- KAgAlF6 [C2]: PBEsol min. optical phonon freq. at Γ (imag. as negative) 34.10 cm-1
- CdI2-type HfSe2: rev-vdW-DF2 min. optical phonon freq. at Γ (imag. as negative) 94.13 cm-1, directionally averaged lattice thermal conductivity κL at 300 K 7.237 W m⁻¹ K⁻¹, κph(300 K) perpendicular to the c axis 9.807 W m⁻¹ K⁻¹, κL along the c axis at 300 K 2.097 W m⁻¹ K⁻¹, directionally averaged lattice thermal conductivity at 300 K without isotope scattering 7.309 W m⁻¹ K⁻¹
- NiSnF6 [R-3], -1% uniaxial strain along [0001]: MACE-MPA-0 (machine-learned potential) min. optical phonon freq. at Γ (imag. as negative) 117.9 cm-1
- Ti3Fe [Immm, No. 71]: HSE06 min. optical phonon freq. at Γ (imag. as negative) 124.4 cm-1
- In2CN2O2 [P63/mmc, No. 194]: SevenNet-l3i5 (machine-learned potential) min. optical phonon freq. at Γ (imag. as negative) 25.17 cm-1
- Lu2B2O4SeS [Cm, No. 8]: SevenNet-0 (machine-learned potential) min. optical phonon freq. at Γ (imag. as negative) 62.90 cm-1
- VMoF6 [R-3], +2.25% uniaxial strain along [11-20], other dimensions held: HISS min. optical phonon freq. at Γ (imag. as negative) 85.48 cm-1
- HgNi [Pm-3m, No. 221], (001) biaxial strain, ε = -1.5%: HSE06 min. optical phonon freq. at Γ (imag. as negative) 174.9 cm-1
- KZn2Cd2As3 [R-3m, No. 166]: PBEsol min. optical phonon freq. at Γ (imag. as negative) -31.25 cm-1
- VCoSi [F-43m, No. 216]: PET-OMat-S (machine-learned potential) min. optical phonon freq. at Γ (imag. as negative) 295.8 cm-1, directionally averaged lattice thermal conductivity κL at 300 K 44.82 W m⁻¹ K⁻¹, directionally averaged lattice thermal conductivity at 300 K without isotope scattering 45.33 W m⁻¹ K⁻¹
- CdZn2S2Se [C222, No. 21], (001) biaxial strain, ε = +0.5%: HSE06 min. optical phonon freq. at Γ (imag. as negative) 34.32 cm-1
- MoNi2Ru [P4/mmm, No. 123]: PBEsol min. optical phonon freq. at Γ (imag. as negative) 126.9 cm-1, ab-plane electron-phonon resistivity at 300 K 20.00 μΩ cm, phonon-limited electrical resistivity ρc at 300 K 27.71 μΩ cm, electron-phonon coupling constant λ 0.785, electronic MFP λe (T = 300 K) 2.743 nm
- BAl3P3As [P3m1]: GFN1-xTB (tight binding) min. optical phonon freq. at Γ (imag. as negative) 55.55 cm-1
- HfIr [P4/mmm, No. 123], at the lattice parameters of NbIr: PBEsol+SOC min. optical phonon freq. at Γ (imag. as negative) 128.8 cm-1
- Cd2Hg2ZnS5 [Cm]: PBEsol min. optical phonon freq. at Γ (imag. as negative) 25.61 cm-1
- LiMgInO3 [Imm2, No. 44]: PET-OMat-S (machine-learned potential) min. optical phonon freq. at Γ (imag. as negative) 154.0 cm-1, directionally averaged lattice thermal conductivity κL at 300 K 5.677 W m⁻¹ K⁻¹, directionally averaged lattice thermal conductivity at 300 K without isotope scattering 5.686 W m⁻¹ K⁻¹